When MnTaTe$_4$ in P2/m is calculated with r2SCAN+SOC, the spin magnetization is 0.28 T. We ran r2SCAN+SOC on MgMnV$_2$O$_6$ in C2/c and found that its spin magnetization is 0.71 T. We ran r2SCAN+SOC on NiPd$_2$Pt$_6$ in C2/m and found that its spin magnetization is 0.29 T. We ran r2SCAN+SOC on V$_3$Co$_4$Zn in P4/mmm and found that its spin magnetization is 0.61 T. When NbFe4Al in F-43m is calculated with r2SCAN+SOC, the spin magnetization is 1.15 T. When TaFe$_3$ in R3m is calculated with r2SCAN+SOC, the spin magnetization is 1.46 T. We ran r2SCAN+SOC on Ni$_5$Pt$_2$ in C2/c and found that its spin magnetization is 0.64 T. We ran r2SCAN+SOC on MnCoSi in P-62m and found that its spin magnetization is 1.39 T. We ran r2SCAN+SOC on VTe2 in C2/m and found that its spin magnetization is 0.21 T. When NbV$_3$Mn$_4$ in Pmmm is calculated with r2SCAN+SOC, the spin magnetization is 0.19 T. We ran r2SCAN+SOC on Rh$_2$CoGa in P4/mmm and found that its spin magnetization is 0.68 T. When NbFe$_2$Ru in F-43m is calculated with r2SCAN+SOC, the spin magnetization is 1.07 T. When NiPd$_4$ in I4/mmm is calculated with r2SCAN+SOC, the spin magnetization is 0.34 T. We ran r2SCAN+SOC on MnNbSe4 in C2/m and found that its spin magnetization is 0.34 T. We ran r2SCAN+SOC on Ti$_7$VN$_8$ in Fm-3m and found that its spin magnetization is 0.10 T. We ran r2SCAN+SOC on Hf2MnRu in P4/mmm and found that its spin magnetization is 0.31 T. When CoPt$_4$ in I4/mmm is calculated with r2SCAN+SOC, the spin magnetization is 0.55 T. We ran r2SCAN+SOC on Ni$_5$Cu$_2$Al in I4/mmm and found that its spin magnetization is 0.23 T. When Zr$_5$FeSb$_2$ in I4/mcm is calculated with r2SCAN+SOC, the spin magnetization is 0.19 T. When SrNi$_3$ in R-3m is calculated with r2SCAN+SOC, the spin magnetization is 0.15 T. We ran r2SCAN+SOC on Fe$_{14}$IrZn in Cmmm and found that its spin magnetization is 2.28 T. We ran r2SCAN+SOC on NiPt3 in Pmmm and found that its spin magnetization is 0.43 T. We ran r2SCAN+SOC on Co2Se in Cmcm and found that its spin magnetization is 0.80 T. We ran r2SCAN+SOC on Zr3VCo8 in R3m and found that its spin magnetization is 0.78 T.